Task: estimate the r²SCAN, with a core hole result for ordered Zr$_{0.5}$Ti$_{0.5}$Se$_{2}$ [P2/m].
Answer: mean Se 3d5/2 BE (with core hole) 53.15 eV and ΔE$_{B}$ of Se 3d5/2 (max − min over sites) 0.03 eV